Simulation summary

BeP2S6 [Fdd2] was studied in TASK, where its theoretical E<sub>g</sub>^dir − E<sub>g</sub> (TASK) equals 0.02 eV.
Within TASK, BaTi<sub>2</sub>O<sub>5</sub> (barium dititanate) [Cmcm, No. 63] is found to have a theoretical E<sub>g</sub>^dir − E<sub>g</sub> (TASK) of 0.09 eV.
InAsO<sub>3</sub> [Pnma, No. 62] was studied in TASK, where its theoretical E<sub>g</sub>^dir − E<sub>g</sub> (TASK) equals 0.11 eV.